DFT results

According to hybrid DFT (HSE06), NaBa$_2$Al$_2$H$_{11}$ (I4/mmm) has a computed smallest valence-to-conduction band separation at the same k-point of 3.51 eV.

At the r2SCAN with HSE06's shift level, amorphous Sb$_{60}$Se$_{40}$ (remark: a learned potential made the glass; this method failed a lab check: Tauc gap, between like materials) shows a computed Tauc gap energy E$_T$ of 0.397 eV.

According to r2SCAN+U+rVV10 shifted to the HSE06 gap, ZnMn$_2$Cl$_6$ (C2/c) has a RI (long-wavelength limit) of 1.82, an ion-clamped dielectric constant of 3.33, a n(589 nm) of 1.86, a birefringence Δn at long wavelengths of 0.016, an optical anisotropy Δn (589 nm) of 0.017 and an Abbe value of 38.

At the r2SCAN+U level, La3Fe4CmO12 (Pm) shows a formation enthalpy of -2.81 eV/atom.

According to r2SCAN with HSE06's shift, amorphous Si$_{0.69}$Sr$_{0.31}$O$_{1.029}$N$_{0.441}$ (remark: a learned potential made the glass) has a computed Tauc gap energy E$_T$ of 5.290 eV and a n at 633 nm of 1.734.

According to r2SCAN+rVV10, ordered Y$_2$AsTe$_{0.5}$Se$_{0.5}$ (P2/m) has a normalized first moment of the occupied Te 5s projected density of states about E$_F$ of -12.74 eV, a Te 5p electron count per atom (filled states) of 4.5, a normalized first moment of the occupied Te 5p projected density of states about E$_F$ of -4.34 eV, a Se 4p electron count per atom (filled states) of 4.7 and a normalized first moment of the occupied Se 4p projected density of states about E$_F$ of -4.64 eV.

At the DFT (r2SCAN) level, the interface between crystalline Ta$_3$Lu and HfO$_2$ (remark: a learned potential made the glass; this method failed its lab check) shows an eWF of 3.582 eV.

According to r2SCAN+U, Ag2GaCrF8 (Cmmm) has a net magnetization of 0.25 μB/atom.

According to r2SCAN+rVV10, Nd$_3$Mg$_2$Sb$_3$ (P6$_3$/mcm) has an average volume per atom of 27.9 Å³ per atom.

According to DFT (r2SCAN), Ni6ZnP (R-3m) has an ε$_2$^inter(0.5 eV) of 89, an ε$_2$^inter(0.75 eV) of 55, an ε$_2$^inter(1 eV) of 37, an ε$_2$^inter(1.25 eV) of 28, an ε$_2$^inter(1.5 eV) of 22 and an ε$_2$^inter(2 eV) of 18.

At the hybrid DFT (HSE06) level, Li$_6$Ni$_2$MnSc$_2$VMo$_4$O$_{16}$ (P222) shows a formation enthalpy of -2.13 eV/atom.

According to DFT (PBEsol), MgSnO3 (Imma) has a static dielectric constant ε$_0$ of 21.7. In the lab, MgSnO3 (phase not stated) shows a static permittivity of 33 (ceramic, 293 K, at 1 MHz).